Formula; Symmetry; Theory; Remark; Total magnetic moment [μB/formula unit]
FrMnBr3; #194; LDA+U+SOC; not the ground state; 5.00
SrCa2Cl6; #162; r2SCAN+rVV10; -; 0.00
LaNi2Ir3; #8; DFT-r2SCAN; the magnetic order is undecided; 1.05
SrLa5In6; #71; DFT-r2SCAN; -; 0.00
Li2SrNpF8; C2; r2SCAN+U; -; 3.0
KTiTe2; #13; DFT-r2SCAN; the magnetic order is undecided; 1.0
RuRh3Co2; P3m1; DFT-r2SCAN; another spin order may be lower; 4.59
ScPt2Sn2; #11; DFT-r2SCAN; -; 0.00
Co3PtPdNi7; #69; DFT-r2SCAN; another spin order may be lower; 12.15
beta-TiFeH; #51; DFT-r2SCAN; -; 1.0
Zr8Ti; Pmma; DFT-r2SCAN; -; 0.00
CrS2IO8; #12; r2SCAN+U; -; 0.00
MgCrH6; #148; PBEsol+SOC; another spin order may be lower; 2.05
Mn2GaPb2; #83; DFT-PBE; another spin order may be lower; 7.36
Tm4O5Te; P-3m1; DFT-r2SCAN; 4f moments left out; 0.00
AlSnO3; #162; r2SCAN+rVV10; -; 0.00